DFT results

formula; space group; functional; result
Ca3Ir; Pnma; DFT (r2SCAN); "elastic constant (C11) 75.4 GPa; elastic constant (C12) 32.2 GPa; elastic constant (C13) 31.4 GPa; elastic constant (C22) 60.8 GPa; elastic constant (C23) 19.5 GPa; elastic constant (C33) 44.2 GPa"
Ca₃HfSi₂O₉; P2₁/c; DFT (r2SCAN); "elastic constant (C44) 62.4 GPa; elastic constant (C55) 61.5 GPa; elastic constant (C66) 60.8 GPa; elastic constant (C15) 18.7 GPa; elastic constant (C25) -8.6 GPa; elastic constant (C35) 3.2 GPa"
Al2Sn2S5; Pna21; DFT (r2SCAN); "elastic constant (C44) 25.0 GPa; elastic constant (C55) 12.9 GPa; elastic constant (C66) 10.6 GPa"
H-phase Ti₂AlC; -; DFT (r2SCAN); "elastic constant (C11) 325 GPa; elastic constant (C12) 65.7 GPa; elastic constant (C13) 62.1 GPa; elastic constant (C33) 293 GPa; elastic constant (C44) 118 GPa"
lapieite (CuNiSbS₃); -; DFT (r2SCAN); "elastic constant (C11) 65.6 GPa; elastic constant (C12) 38.6 GPa; elastic constant (C13) 40.6 GPa; elastic constant (C22) 108 GPa; elastic constant (C23) 39.9 GPa; elastic constant (C33) 97.3 GPa"
Ni₅Se₈; F-43m; DFT (r2SCAN); "elastic constant (C11) 106 GPa; elastic constant (C12) 54.9 GPa; elastic constant (C44) 29.9 GPa"
LaNbO₄; P2/c; DFT (r2SCAN); elastic constant (C46) -12.2 GPa
Ba4Sr5Ir; I4/mmm; DFT (r2SCAN); "elastic constant (C11) 22.0 GPa; elastic constant (C12) 2.0 GPa; elastic constant (C13) 7.6 GPa; elastic constant (C33) 22.3 GPa; elastic constant (C44) 8.6 GPa; elastic constant (C66) 3.9 GPa"